Computed values

NiPtCuAl (F-43m) was studied in PBEsol, where its volume of the conventional unit cell equals 203.3 Å³, its number of formula units Z equals 4 and its volume per atom equals 12.71 Å³.
Al2PAsO8 (Cmmm) was studied in PET-MAD-S 1.6 (machine-learned potential), where its volume of the conventional unit cell (Z = 2) equals 203.8 Å³.
Within r²SCAN, MgCdPd3Si (R3m) is found to have a volume of the conventional unit cell (hexagonal axes, 18 atoms) of 291.0 Å³.
Within PBEsol, TiMoPt2 (Cmcm) is found to have a volume of the conventional unit cell (Z = 4) of 238.9 Å³.
Within r²SCAN, Y6BiO12 (R-3) is found to have a volume of the conventional unit cell (hexagonal axes) of 794.0 Å³ and a number of formula units Z of 3.
ThCr2Si2-type BaRh2As2 was studied in r²SCAN, where its volume of the conventional unit cell equals 214.1 Å³ and its number of atoms in the cell equals 10.
Pb3LaRhTi3O12 (R3) was studied in r²SCAN, where its volume of the conventional unit cell (hexagonal axes, Z = 3) equals 735.6 Å³.
BaAlInPo4 (I222) was studied in PBEsol, where its volume of the conventional unit cell equals 521.6 Å³ and its number of atoms in the cell equals 14.
Rb6HCl5 (C2/m) was studied in r2SCAN+rVV10, where its volume of the conventional unit cell (24 atoms) equals 814.3 Å³.
Within PBE, Heusler MnNi2Sb (Fm-3m) is found to have a volume of the conventional unit cell of 222.9 Å³ and a number of formula units Z of 4.
Within r²SCAN, Ba2GdSbO6 (Fm-3m) is found to have a volume of the conventional unit cell of 613.2 Å³ and a number of atoms in the cell of 40.
Within HSE06, Ba2Zn3As2O2 (I4/mmm) is found to have a volume of the conventional unit cell of 347.4 Å³ and a number of atoms in the cell of 18.
Within PBEsol, Cd2HgZnTe4 (Cm) is found to have a volume of the conventional unit cell (16 atoms) of 521.1 Å³.
CaSnTeO6 (P312) was studied in HSE06, where its volume of the conventional unit cell equals 121.4 Å³, its number of formula units Z equals 1 and its volume per atom equals 13.48 Å³.
NbIn3 (Fm-3m) was studied in PBEsol, where its volume of the conventional unit cell equals 346.8 Å³ and its number of formula units Z equals 4.
In3Al2P5 (Cm) was studied in PBEsol, where its volume of the conventional unit cell (20 atoms) equals 464.6 Å³.
Within r2SCAN+rVV10, La2ZnSe (Cmcm) is found to have a volume of the conventional unit cell of 451.8 Å³, a number of atoms in the cell of 16 and a volume per atom of 28.24 Å³.
Within vdW-DF2, Ru2PtNi (P-6m2) is found to have a volume of the conventional unit cell (4 atoms) of 59.67 Å³ and a volume per atom of 14.92 Å³.
RbZn3(CO3)4 (R32) was studied in r²SCAN, where its volume of the conventional unit cell (hexagonal axes, 60 atoms) equals 660.6 Å³.
RbScF2Br2 (P4/mmm) was studied in PET-MAD-S 1.6 (machine-learned potential), where its volume of the conventional unit cell equals 151.8 Å³, its number of atoms in the cell equals 6 and its volume per atom equals 25.30 Å³.
SrPd2Tl (P63/mmc) was studied in PBE, where its volume of the conventional unit cell equals 185.4 Å³ and its number of formula units Z equals 2.
SnGe9 (P-1) was studied in r²SCAN, where its volume of the conventional unit cell equals 479.6 Å³ and its number of formula units Z equals 2.
Within r²SCAN, Pr2CoAlO6 (R-3) is found to have a volume of the conventional unit cell (hexagonal axes, Z = 3) of 322.8 Å³.
HfSc5Au8 (Cmmm) was studied in PBEsol, where its volume of the conventional unit cell (28 atoms) equals 526.6 Å³.
Within r²SCAN, LaY2GaO6 (P1) is found to have a volume of the conventional unit cell of 282.8 Å³ and a number of atoms in the cell of 20.
Within Stillinger-Weber (force field), Cd8Zn4Se5S3Te4 (P1) is found to have a volume of the conventional unit cell of 650.3 Å³ and a number of formula units Z of 1.
Within r²SCAN, Ba4Rh3C5 (C2/m) is found to have a volume of the conventional unit cell (Z = 2) of 511.9 Å³ and a volume per atom of 21.33 Å³.
SrAcCrO4 (I4mm) was studied in r²SCAN, where its volume of the conventional unit cell (14 atoms) equals 193.5 Å³ and its volume per atom equals 13.82 Å³.
Within PBEsol, Cu3Ag3Sn2 (Pmm2) is found to have a volume of the conventional unit cell (Z = 1) of 129.1 Å³.
Ca3MgAg2 (P4/mmm) was studied in PBEsol, where its volume of the conventional unit cell equals 156.6 Å³ and its number of formula units Z equals 1.
SnHg3S3Te (Pmm2) was studied in PBEsol, where its volume of the conventional unit cell equals 183.1 Å³, its number of formula units Z equals 1 and its volume per atom equals 22.89 Å³.
Al8P2N3Sb3 (P3m1) was studied in PBE, where its volume of the conventional unit cell equals 298.1 Å³ and its number of atoms in the cell equals 16.